Calculated properties

We ran r²SCAN+rVV10 on a cobalt disulfide (100) (Pa-3)/copper monotelluride (001) (Pmmn) junction and found that its work of separation is 0.30 J/m², its shortest distance across is 3.44 Å and its contact potential is 0.04 eV.